{"compound": "Ba2Ag", "space_group": "I4/mmm", "method": "MACE-MPA-0 (machine-learned potential)", "V/N [A^3/atom]": 45}
{"compound": "rhombohedral Ti4MoC5", "space_group": "R-3m, rhombohedral", "method": "PBEsol+DMFT", "maximum long-time d-shell magnetic moment in the paramagnetic phase [μ_B]": 0.103, "max. instantaneous d moment [μ_B]": 1.724}
{"compound": "Hf3CoSi3", "space_group": "C2/m", "method": "r2SCAN meta-GGA", "maximum local magnetic moment [μ_B]": 0.81, "magnetisation μ0M [T]": 0.00, "magnitude of the spin polarisation P at the Fermi energy [%]": 0.00, "energy by which FM order is favored over the best competing order [meV per magnetic atom]": -12}
{"compound": "TiCu2Zn2", "space_group": "Immm", "method": "r2SCAN meta-GGA", "Ti 3d PDOS at EF (states/eV/Ti atom)": 1.25, "Cu 3d PDOS at EF (states/eV/Cu atom)": 0.11, "Zn 3d PDOS at EF (states/eV/Zn atom)": 0.012}
{"compound": "orthorhombic Sc6MgIr5", "space_group": "Immm, orthorhombic", "method": "r2SCAN meta-GGA", "V/N [A^3/atom]": 17}
{"compound": "tetragonal La2YFe4Rh2Si6", "space_group": "I4/mmm, tetragonal", "method": "r2SCAN meta-GGA", "V/N [A^3/atom]": 17}
{"compound": "cubic perovskite potassium manganese chloride", "experimental value": "KMnCl3 (α, Pnma): ordered moment = 4.6 μB (for Mn)", "method": "PBEsol+U", "maximum site-projected spin moment [μ_B]": 4.513}
{"compound": "tetragonal Na2LaYS4", "space_group": "I-4m2, tetragonal", "method": "PBEsol+SOC", "calculated direct band gap [eV]": 2.171}
{"compound": "hexagonal Ti4SiC2Sb", "space_group": "P-6m2, hexagonal", "system": "121Sb Mössbauer spectrum", "method": "r2SCAN meta-GGA", "Sb IS vs. InSb [mm/s]": -0.04, "quadrupole coupling eQV_zz at the Sb site [mm/s]": 11.60, "Sb-site Vzz [×10²¹ V/m²]": -26.5, "electric field gradient asymmetry η at the antimony nucleus": 0.00}
{"compound": "tetragonal Ba2Mg3In5", "space_group": "P-4m2, tetragonal", "method": "r2SCAN meta-GGA", "ratio of absorption cross-section to particle volume for a small sphere suspended in water at wavelengths of 400 to 700 nm [μm²/μm³]": 17, "ratio of absorption cross-section to particle volume for a small sphere suspended in water at wavelengths of 700 to 1350 nm [μm²/μm³]": 5.7}
{"compound": "tetragonal TaRuIrGa", "space_group": "I-4m2, tetragonal", "method": "r2SCAN meta-GGA", "interband ε2 at 3 eV": 28, "interband ε2 at 5 eV": 15}
{"compound": "Zn0.5Cd0.25Mg0.25S0.25Se0.4375Te0.3125/InP heterojunction on a (110) InP substrate", "method": "HSE06 with spin–orbit coupling", "remark": "this method failed a lab check: barrier for electrons", "CBO (InP − Zn0.5Cd0.25Mg0.25S0.25Se0.4375Te0.3125) [eV]": -0.253}